DFT results

- monoclinic Ag1 F8 Pb1 [P2/m]: r2SCAN meta-GGA volume of the unit cell 142.8 Å³, number of atoms in the cell 10
- orthorhombic Mn3 Sc2 Zn4 [Fmmm]: r2SCAN meta-GGA volume of the unit cell 514.3 Å³, number of formula units Z 4, volume per atom 14.29 Å³
- MnIr2Al3 [P4/mmm]: DFT (PBEsol) volume of the unit cell 77.95 Å³, number of formula units Z 1
- hexagonal Au1 Ba1 Sb1 [P6$_3$/mmc]: r2SCAN meta-GGA volume of the unit cell (6 atoms) 187.7 Å³
- rhombohedral Mg8 Mn3 O11 [R-3m]: r2SCAN meta-GGA volume of the unit cell (hexagonal axes) 640.9 Å³, number of formula units Z 3
- hexagonal Co3 V1 [P6$_3$/mmc]: DFT (PBEsol) volume of the unit cell 249.8 Å³, number of formula units Z 6
- tetragonal Al1 Ir1 Ru1 Ti1 [P4mm]: PET-OMat-S+D3(BJ) (machine-learned potential) volume of the unit cell (4 atoms) 55.05 Å³
- hexagonal Al3 Ca3 Ga2 Zn1 [P-62m]: r2SCAN meta-GGA volume of the unit cell 190.8 Å³, number of atoms in the cell 9, volume per atom 21.19 Å³
- orthorhombic tridymite (SiO$_2$) [C222$_1$]: TPSS volume of the unit cell 385.8 Å³, number of atoms in the cell 24, volume per atom 16.07 Å³
- tetragonal In1 N4 Sc2 Y1 [P4mm]: PET-MAD-S 1.6 (machine-learned potential) volume of the unit cell (Z = 1) 100.7 Å³
- orthorhombic Pd3 Pt1 V1 [Cmcm]: r2SCAN meta-GGA volume of the unit cell 293.2 Å³, number of formula units Z 4
- orthorhombic C2 Li2 Mn3 [Pbam]: DFT (PBE) volume of the unit cell (14 atoms) 127.3 Å³
- PbSnPBi [R3m]: DFT (PBE) volume of the unit cell (hexagonal axes, Z = 3) 418.8 Å³
- RuMo5Al2 [P-4m2]: SevenNet-0 (machine-learned potential) volume of the unit cell 122.2 Å³, number of formula units Z 1
- trigonal Al4 S1 Se3 [P3m1]: r2SCAN+D3(BJ) volume of the unit cell 192.9 Å³, number of formula units Z 1
- Pb7SSe3Te3 [Cm]: PET-OMat-S (machine-learned potential) volume of the unit cell (Z = 2) 897.5 Å³, volume per atom 32.05 Å³
- monoclinic Si4 Ta1 Ti1 [Cm]: PET-MAD-S 1.6 (machine-learned potential) volume of the unit cell 191.3 Å³, number of formula units Z 2
- Li3Lu2ScPt3Sn3 [Imm2]: DFT (PBEsol) volume of the unit cell 417.0 Å³, number of atoms in the cell 24
- alpha-AgGaO$_2$ [R-3m]: HSE06 hybrid DFT volume of the unit cell (hexagonal axes) 145.0 Å³, number of formula units Z 3, volume per atom 12.08 Å³
- Eu2AlSiO6 [I4/mmm]: r2SCAN meta-GGA volume of the unit cell 404.4 Å³, number of atoms in the cell 40
- orthorhombic Bi2 Te3 [Imm2]: vdW-DF-C09 volume of the unit cell (Z = 2) 347.0 Å³, volume per atom 34.70 Å³
- orthorhombic Cu2 Ge1 Pt5 [Pbam]: r2SCAN meta-GGA volume of the unit cell (Z = 2) 228.6 Å³
- cubic Fe1 Ni1 Sc1 Zr1 [F-43m]: r2SCAN meta-GGA volume of the unit cell 256.3 Å³, number of formula units Z 4
- hexagonal Hf2 Y1 Zr1 [P-6m2]: DFT (PBEsol) volume of the unit cell 94.12 Å³, number of formula units Z 1